Simulation summary

With r2SCAN, we obtain for the praseodymium cobalt boride Pr3Co11B4 (#191) a net magnetic moment excluding 4f moments of 9.7 μB per formula unit, a magnetization excluding 4f moments of 0.51 T and a percent spin polarization at the Fermi level excluding 4f moments of -66. Calculations on the neodymium nickel bromide Nd7NiBr12 (#148) with r2SCAN+rVV10 yield a net magnetic moment excluding 4f moments of 0.00 μB per formula unit. Calculations on Pr5CuBi3 (P63/mcm) with r2SCAN+rVV10 yield a net magnetic moment excluding 4f moments of 0.83 μB per formula unit, a magnetization excluding 4f moments of 0.036 T and a percent spin polarization at the Fermi level excluding 4f moments of 10. With r2SCAN, we obtain for the erbium cobalt silicide Er2CoSi2 (#12) a net magnetic moment excluding 4f moments of 0.38 μB per formula unit, a magnetization excluding 4f moments of 0.049 T and a percent spin polarization at the Fermi level excluding 4f moments of 41.